Simulation summary

r2SCAN+U gives the (12-1) surface of monoclinic Ca2MnVO6 (calcium manganese vanadium oxide) in P21/m, no. 11 (terminated by 2 O over O) a surface energy per unit area of 0.92 J m-2.